Compound	Symmetry	Method	Remark	Result
tetragonal Ag2ScGaSe4 (silver scandium gallium selenide)	I-4	r²SCAN	signs depend on the cell's orientation	second-harmonic coefficient (d14) 49.3 pm/V; second-harmonic coefficient (d31) -8.74 pm/V
Bi<sub>3</sub>InS<sub>6</sub>	Cmc2<sub>1</sub>, orthorhombic	r²SCAN	signs depend on the cell's orientation	second-harmonic coefficient (d33) -51.2 pm/V; second-harmonic coefficient (d31) 21.1 pm/V; second-harmonic coefficient (d32) 15.5 pm/V
LiAlAs<sub>2</sub>O<sub>7</sub>	C2, monoclinic	r²SCAN	signs depend on the cell's orientation	second-harmonic coefficient (d23) 1.20 pm/V; second-harmonic coefficient (d16) 1.16 pm/V; second-harmonic coefficient (d14) -0.57 pm/V; second-harmonic coefficient (d22) -0.49 pm/V
GaPOS<sub>3</sub>	P1, triclinic	r²SCAN	signs depend on the cell's orientation	second-harmonic coefficient (d14) 11.9 pm/V; second-harmonic coefficient (d22) 10.9 pm/V; second-harmonic coefficient (d23) 6.54 pm/V; second-harmonic coefficient (d32) -6.38 pm/V; second-harmonic coefficient (d12) -4.80 pm/V; second-harmonic coefficient (d31) 4.74 pm/V
BaSrMgAsP	Cmc2<sub>1</sub>, orthorhombic	r²SCAN	signs depend on the cell's orientation	second-harmonic coefficient (d33) -20.5 pm/V; second-harmonic coefficient (d32) 7.30 pm/V; second-harmonic coefficient (d31) 1.68 pm/V
Ca(AsF<sub>6</sub>)<sub>2</sub> (calcium hexafluoroarsenate)	P-4m2, tetragonal	r²SCAN	signs depend on the cell's orientation	second-harmonic coefficient (d31) -0.32 pm/V
AlNbO4	Pnc2	r²SCAN	signs depend on the cell's orientation	second-harmonic coefficient (d33) -3.54 pm/V; second-harmonic coefficient (d32) 1.85 pm/V; second-harmonic coefficient (d31) -0.26 pm/V